r²SCAN run on BaAu3Ga (space group I4mm) finished: unit cell volume (Z = 2) = 235.6 Å³